1. ZrB8 [Cm]: r2SCAN meta-GGA unit-cell volume 1194 Å³, number of atoms in the cell 144
2. Cr3GeN [P-42_1m]: r2SCAN+rVV10 unit-cell volume 124.1 Å³, number of atoms in the cell 10
3. Ga2AlN2As [P63mc]: rev-vdW-DF2 unit-cell volume 184.3 Å³, number of atoms in the cell 12
4. MnN2Se2 [P-3m1]: rev-vdW-DF2 unit-cell volume 102.8 Å³, number of formula units Z 1, volume per atom 20.55 Å³
5. ordered Cd0.75Zn0.25Te [Cm]: bond-order (force field) unit-cell volume (16 atoms) 516.4 Å³
6. LaF3 [P6_3/m]: r2SCAN meta-GGA unit-cell volume (8 atoms) 131.9 Å³, volume per atom 16.49 Å³
7. KAgCaSeS [P-1]: GGA-PBEsol unit-cell volume 293.2 Å³, number of formula units Z 2
8. TeI4 [I4_1/amd]: GGA-PBEsol unit-cell volume 3293 Å³, number of atoms in the cell 80